First-principles data

LiScS2 (R-3m), at 4 GPa; DFT-PBEsol; min. optical phonon freq. at Γ (imag. as negative) 224.2 1/cm; average lattice thermal conductivity at 300 K 8.759 W m-1 K-1; κ_L perpendicular to c at 300 K 10.92 W m-1 K-1; κ_L along the c axis at 300 K 4.445 W m-1 K-1; isotopically pure lattice thermal conductivity κ_pure at 300 K, averaged over x, y and z 8.887 W m-1 K-1
CaF2-type Al2Pt, (110) in-plane biaxial strain of +4.5%; MEAM (force field); min. optical phonon freq. at Γ (imag. as negative) 324.2 1/cm